Q: What does r2SCAN shifted to the HSE06 gap give for chalcopyrite N2NaP?
A: The zero-frequency electronic refractive index is 1.91, the high-frequency relative permittivity is 3.65, the optical constant n at 589 nm is 1.94, the Δn (long-wavelength limit) is 0.029, the birefringence value (Δn) at λ = 589 nm is 0.031 and the V-number is 47.

Task: estimate the r2SCAN shifted to the HSE06 gap result for Ba2CuScO4 (space group P4/mmm).
Answer: zero-frequency electronic refractive index 2.03, high-frequency relative permittivity 4.13, optical constant n at 589 nm 2.10, Δn (long-wavelength limit) 0.010, birefringence value (Δn) at λ = 589 nm 0.016 and V-number 21

Q: What does r2SCAN+rVV10 shifted to the HSE06 gap give for tetragonal CeKTe4 (space group P4/nbm, tetragonal)?
A: The zero-frequency electronic refractive index is 2.85, the high-frequency relative permittivity is 8.15, the optical constant n at 589 nm is 3.12, the Δn (long-wavelength limit) is 0.759, the birefringence value (Δn) at λ = 589 nm is 0.855 and the photon energy at which the direct absorption coefficient reaches 1 μm⁻¹ is 1.80 eV.

Task: estimate the r2SCAN+U shifted to the HSE06 gap result for triclinic In2O6VZn (space group P1, triclinic).
Answer: zero-frequency electronic refractive index 2.10, high-frequency relative permittivity 4.42, optical constant n at 589 nm 2.17, Δn (long-wavelength limit) 0.131, birefringence value (Δn) at λ = 589 nm 0.149 and V-number 19

Q: What does r2SCAN+U+rVV10 shifted to the HSE06 gap give for trigonal BrClH2Mn2O2 (space group P3m1, trigonal)?
A: The zero-frequency electronic refractive index is 1.87, the high-frequency relative permittivity is 3.49, the optical constant n at 589 nm is 1.90, the Δn (long-wavelength limit) is 0.012, the birefringence value (Δn) at λ = 589 nm is 0.010 and the V-number is 36.

Task: estimate the r2SCAN+rVV10 shifted to the HSE06 gap result for tetragonal C9H3DyO6 (space group P4_322, tetragonal).
Answer: zero-frequency electronic refractive index 1.51, high-frequency relative permittivity 2.28, optical constant n at 589 nm 1.54, Δn (long-wavelength limit) 0.083, birefringence value (Δn) at λ = 589 nm 0.094 and V-number 22

Task: estimate the r2SCAN+rVV10 shifted to the HSE06 gap result for monoclinic C4H6O3S2 (space group P2_1/c, monoclinic).
Answer: zero-frequency electronic refractive index 1.77, high-frequency relative permittivity 3.15, optical constant n at 589 nm 1.82, Δn (long-wavelength limit) 0.245, birefringence value (Δn) at λ = 589 nm 0.285 and V-number 23

Q: What does r2SCAN shifted to the HSE06 gap+SOC give for C8H20Br4N2Pb (space group P21/c)?
A: The zero-frequency electronic refractive index is 1.87, the high-frequency relative permittivity is 3.51, the optical constant n at 589 nm is 2.00, the Δn (long-wavelength limit) is 0.063, the birefringence value (Δn) at λ = 589 nm is 0.148 and the photon energy at which the direct absorption coefficient reaches 1 μm⁻¹ is 2.32 eV.